{"formula": "Ir2SnPb7", "sg": "Cm", "case": "+0.5% biaxial strain in the (001) plane", "xc": "r²SCAN", "longest distance from Sn to its first shell of neighbours [Å]": 2.719, "strain normal to the (001) plane [%]": -0.312}
{"formula": "elemental tin", "sg": "Cmcm", "case": "+1.5% biaxial strain in the (001) plane", "xc": "r²SCAN", "longest distance from Sn to its first shell of neighbours [Å]": 2.886, "strain normal to the (001) plane [%]": -0.899}